Computed values

| crystal | space group | functional | computed electronic band gap Eg with SOC included [eV] |
|---|---|---|---|
| LaNiSn3 | Pmn21, #31 | DFT (r2SCAN) | 0.00 |